Crystal	Space group	System	Functional	Theoretical electronic band gap [eV]
Au4La2Rh3	Fmmm	-	r2SCAN	0.00
AgCl4Pu	C2/m	-	HSE06	3.24
CdCu2S2SiTe2	Fmm2	P = 2 GPa	HSE12s	1.25
TbScGe	I4/mmm	-	HSE06	0.00
GeLaMn	Pmmn	parallel spin configuration	HSE06	0.00
Bi7O24Ti6Y	P1	-	HSE06	3.65
Mo3Nb4Pt	Pmmm	-	HSEsol	0.00
Fe8HfTiZn2	P-4m2	(1,1) superlattice	PBEsol+DMFT	0.00
F6SiTl2	Fm-3m	keeping the Cs2SiF6 lattice	LDA	4.69
Pt2Se6Sn	C2/m	ε_[010] = -1%, uniaxial	r²SCAN+D3(BJ)	0.69
Al3C3Sc	P63/mmc	-	HSE06	0.73
La2RuRh3Si4	P-4m2	-	r2SCAN	0.00
AgInMg2Se4	I-42m	-1.5% (100) biaxial strain	r²SCAN+D3(BJ)	1.67
AgAs2SbSi2	Cmc21	-	HSE06+D3	1.03
Br7Mn3S	P3	-	HSE06	0.81
Cd2RuTi3	P4/mmm	-	r²SCAN+D3(BJ)	0.00